{"compound": "GaAl₇N₈", "space_group": "Cm", "system": "vacancy on the aluminum sublattice, site 4b at 0.33 0.25 0.17, in the growth that favours it most", "method": "r2SCAN with HSE06 band edges", "remark": "further charges may be stable", "E_form (EF at midgap) [eV]": 6.63}